r²SCAN gives FeNi4Rh4 intermetallic in I4/mmm, no. 139 an E_hull of 51 meV per atom, an E_coh of 5.01 eV/atom, a total density of states (TDOS) at E_F of 1.00 per eV per atom, a band-structure Sommerfeld coefficient γ_band of 21.24 mJ/(mol K²) and a D_calc of 10.47 g/cm³.
PBEsol+DMFT predicts that NiZn3 in I4/mmm has a coefficient of the T-linear term in the electronic heat capacity of 2.760 mJ/(mol K²).
r²SCAN gives Ti2Pd3Pt3 intermetallic in P63/mmc, no. 194 an E_hull of 0.0 meV per atom, an E_coh of 5.66 eV/atom, a total density of states (TDOS) at E_F of 0.23 per eV per atom, a band-structure Sommerfeld coefficient γ_band of 4.40 mJ/(mol K²), a D_calc of 13.94 g/cm³ and an E_form (SOC) of -0.815 eV/atom.
r²SCAN+rVV10 predicts that Ag2HgSnS4 (silver mercury tin sulfide) in I-42m, no. 121 has a C_V,m at 50 K of 80.8 J/(mol K), a C_V,m at 100 K of 127.2 J/(mol K), a C_V,m at 200 K of 172.0 J/(mol K), a C_V,m at 298 K of 185.6 J/(mol K), a C_V,m at 600 K of 196.0 J/(mol K) and a C_V,m at 1000 K of 198.4 J/(mol K).
r²SCAN gives YPd2Al5 intermetallic in Immm, no. 71 an E_hull of 58 meV per atom, an E_coh of 4.50 eV/atom, a total density of states (TDOS) at E_F of 0.25 per eV per atom, a band-structure Sommerfeld coefficient γ_band of 4.80 mJ/(mol K²) and a D_calc of 5.11 g/cm³.
r²SCAN predicts that La6RhIr3 in P21/m has an E_hull of 21 meV per atom, an E_coh of 5.76 eV/atom, a total density of states (TDOS) at E_F of 0.53 per eV per atom, a band-structure Sommerfeld coefficient γ_band of 12.5 mJ/(mol K²), a D_calc of 8.74 g/cm³ and an E_form (SOC) of -0.695 eV/atom.
GGA-PBEsol predicts that ZrMoN2 (zirconium molybdenum nitride) in P-6m2, no. 187 has a lowest zone-center optical phonon frequency (negative if imaginary) of 133.9 cm⁻¹, an isotropically averaged linear thermal expansion coefficient (TEC) at room temperature of 6.028 ppm/K, a CTE perpendicular to c at room temperature of 17.39 ppm/K, a c-axis coefficient of thermal expansion (CTE) at room temperature of -16.70 ppm/K, a Grüneisen coefficient at a temperature of 300 K of 1.777 and a heat capacity at constant pressure (300 K) of 80.68 J/(mol K).
r²SCAN predicts that ZrCu2Zn10 intermetallic in Fmmm, no. 69 has an E_hull of 3 meV per atom, an E_coh of 2.35 eV/atom, a total density of states (TDOS) at E_F of 0.24 per eV per atom, a band-structure Sommerfeld coefficient γ_band of 7.4 mJ/(mol K²) and a D_calc of 7.89 g/cm³.
r²SCAN+U gives mawbyite (PbFe2(AsO4)2(OH)2) a C_V,m at 50 K of 54 J/(mol K), a C_V,m at 100 K of 129 J/(mol K), a C_V,m at 200 K of 233 J/(mol K), a C_V,m at 298 K of 292 J/(mol K), a C_V,m at 600 K of 367 J/(mol K) and a C_V,m at 1000 K of 394 J/(mol K).
r²SCAN gives Cr3Ir7 intermetallic in C2/m, no. 12 an E_hull of 9 meV per atom, an E_coh of 6.27 eV/atom, a total density of states (TDOS) at E_F of 0.64 per eV per atom, a band-structure Sommerfeld coefficient γ_band of 15.2 mJ/(mol K²), a D_calc of 18.07 g/cm³ and an E_form (SOC) of -0.243 eV/atom.
r²SCAN predicts that CsGa7 intermetallic in R-3m, no. 166 has an E_hull of 0.0 meV per atom, an E_coh of 2.73 eV/atom, a total density of states (TDOS) at E_F of 0.20 per eV per atom, a band-structure Sommerfeld coefficient γ_band of 3.76 mJ/(mol K²) and a D_calc of 5.60 g/cm³.
r²SCAN gives MgAl2Si2 (magnesium aluminum silicide) in P-3m1, no. 164 an E_hull of 38 meV per atom, an E_coh of 3.67 eV/atom, a total density of states (TDOS) at E_F of 0.13 per eV per atom, a band-structure Sommerfeld coefficient γ_band of 1.50 mJ/(mol K²) and a D_calc of 2.34 g/cm³.
a learned potential, harmonic, on a structure that the potential relaxed and DFT didn't predicts that Zr2AlSi (zirconium aluminum silicide) in Amm2, no. 38 (element: Zr) has an ω_upper/ω_lower of the lowest phonon gap (MLIP, 1 if none) of 1.37, a zero-point vibrational energy (ZPVE) from a machine-learning interatomic potential of 44.7 meV per atom, a harmonic lattice entropy at 298 K from ML force field phonons of 100.8 J/(mol K), a Zr phonon band center (MLIP) of 168 cm⁻¹ and an rms displacement of Zr along one axis at 298 K from a machine-learned potential of 0.064 Å.
r²SCAN predicts that BaPt2Ga2 intermetallic in Fddd, no. 70 has an E_hull of 18 meV per atom, an E_coh of 4.72 eV/atom, a total density of states (TDOS) at E_F of 0.26 per eV per atom, a band-structure Sommerfeld coefficient γ_band of 3.10 mJ/(mol K²), a D_calc of 9.59 g/cm³ and an E_form (SOC) of -0.875 eV/atom.
r²SCAN predicts that Ba2ScPt4Ga3 intermetallic in P-4m2, no. 115 has an E_hull of 79 meV per atom, an E_coh of 4.86 eV/atom, a total density of states (TDOS) at E_F of 0.58 per eV per atom, a band-structure Sommerfeld coefficient γ_band of 13.6 mJ/(mol K²), a D_calc of 10.05 g/cm³ and an E_form (SOC) of -0.895 eV/atom.
r²SCAN gives Pd2Zn intermetallic in Pnma, no. 62 a S_vib(50 K) of 11.7 J/(mol K), a S_vib(100 K) of 38.7 J/(mol K), a S_vib(200 K) of 81.3 J/(mol K), a S_vib(298 K) of 109.2 J/(mol K), a S_vib(600 K) of 160.2 J/(mol K) and a S_vib(1000 K) of 198.3 J/(mol K).
PBEsol+DMFT predicts that Ir2Ru intermetallic in Immm, no. 71 has a coefficient of the T-linear term in the electronic heat capacity of 6.858 mJ/(mol K²).
r²SCAN+rVV10 gives RbPdThS3 (rubidium palladium thorium sulfide) in P21/m, no. 11 an E_hull of 66 meV per atom, an E_coh of 5.06 eV/atom, a total density of states (TDOS) at E_F of 0.13 per eV per atom, a band-structure Sommerfeld coefficient γ_band of 1.80 mJ/(mol K²), a D_calc of 5.22 g/cm³ and an E_form (SOC) of -1.580 eV/atom.
r²SCAN gives LaCoCuGa2 intermetallic in P4/nmm, no. 129 an E_hull of 124 meV per atom, an E_coh of 4.01 eV/atom, a total density of states (TDOS) at E_F of 0.47 per eV per atom, a band-structure Sommerfeld coefficient γ_band of 5.60 mJ/(mol K²) and a D_calc of 7.40 g/cm³.
PBEsol+DMFT gives Ga2RuIr in Fm-3m a coefficient of the T-linear term in the electronic heat capacity of 2.680 mJ/(mol K²).
r²SCAN gives amorphous Fe76B12Co12 (remark: a learned potential made the glass) a vibrational entropy S_vib at room temperature of 3.24 k_B per atom and a ZPVE of 43.6 meV per atom.
r²SCAN predicts that Sc5Pt4Zn intermetallic in P4/mmm, no. 123 has an E_hull of 16 meV per atom, an E_coh of 5.57 eV/atom, a total density of states (TDOS) at E_F of 0.50 per eV per atom, a band-structure Sommerfeld coefficient γ_band of 11.7 mJ/(mol K²), a D_calc of 9.99 g/cm³ and an E_form (SOC) of -1.120 eV/atom.
r²SCAN gives Pd3PtAu intermetallic in P21/c, no. 14 an E_hull of 27 meV per atom, an E_coh of 4.32 eV/atom, a total density of states (TDOS) at E_F of 1.15 per eV per atom, a band-structure Sommerfeld coefficient γ_band of 13.60 mJ/(mol K²), a D_calc of 15.24 g/cm³ and an E_form (SOC) of -0.048 eV/atom.
r²SCAN, harmonic predicts that BaMg2F6 in P4/mmm has an upper-to-lower edge frequency ratio of the lowest phonon band gap (r2SCAN, 1 if no gap) of 1.21, a r2SCAN zero-point vibrational energy of 50.1 meV per atom and a S_vib(298 K, r2SCAN) of 216.0 J/(mol K).
r²SCAN gives Sc2BiN (scandium bismuth nitride) in P4/nmm, no. 129 an E_hull of 76 meV per atom, an E_coh of 5.22 eV/atom, a total density of states (TDOS) at E_F of 0.10 per eV per atom, a band-structure Sommerfeld coefficient γ_band of 0.92 mJ/(mol K²), a D_calc of 6.69 g/cm³ and an E_form (SOC) of -1.431 eV/atom.
r²SCAN gives Li5SnAs3 (lithium tin arsenide) in C2/c, no. 15 an E_hull of 9 meV per atom, an E_coh of 2.84 eV/atom, a total density of states (TDOS) at E_F of 0.10 per eV per atom, a band-structure Sommerfeld coefficient γ_band of 2.16 mJ/(mol K²), a D_calc of 3.57 g/cm³ and an E_form (SOC) of -0.644 eV/atom.
self-consistent phonons (a learned potential corrected by r²SCAN, on DFT's structure as the potential relaxed it when warm) predicts that KNbS2 in P63/mmc (temperature: 300) has a lattice vibrational entropy at room temperature (SCPH, ML force field corrected to r2SCAN) of 104.8 J/(mol K), a lowest temperature of dynamical stability from SCPH with an r2SCAN-corrected MLIP of 0.0 K and a lattice anharmonicity σ at room temperature (SCPH with an r²SCAN-corrected force field, zero-point effects omitted) of 0.16.
r²SCAN predicts that SrRhGa4Ge2 in P4/mmm has an E_hull of 27 meV per atom, an E_coh of 3.75 eV/atom, a total density of states (TDOS) at E_F of 0.23 per eV per atom, a band-structure Sommerfeld coefficient γ_band of 4.32 mJ/(mol K²) and a D_calc of 6.61 g/cm³.
r²SCAN+rVV10 predicts that glassy As23Te41Se36 (remark: a learned potential made the glass) has a vibrational entropy S_vib at room temperature of 5.58 k_B per atom and a ZPVE of 21.5 meV per atom.
r²SCAN gives Li2SrGeS4 in I-42m, no. 121 a C_V,m at 50 K of 40.8 J/(mol K), a C_V,m at 100 K of 96.0 J/(mol K), a C_V,m at 200 K of 155.2 J/(mol K), a C_V,m at 298 K of 176.8 J/(mol K), a C_V,m at 600 K of 193.6 J/(mol K) and a C_V,m at 1000 K of 197.6 J/(mol K).
r²SCAN predicts that ScSn2 intermetallic in I41/amd, no. 141 has an E_hull of 0.0 meV per atom, an E_coh of 3.99 eV/atom, a total density of states (TDOS) at E_F of 0.47 per eV per atom, a band-structure Sommerfeld coefficient γ_band of 3.36 mJ/(mol K²), a D_calc of 6.64 g/cm³ and an E_form (SOC) of -0.473 eV/atom.
r²SCAN+U+rVV10 gives LiV3Cl8 (lithium vanadium chloride) in R-3m, no. 166 an E_hull of 0.0 meV per atom, a total density of states (TDOS) at E_F of 0.27 per eV per atom, a band-structure Sommerfeld coefficient γ_band of 7.6 mJ/(mol K²) and a D_calc of 2.87 g/cm³.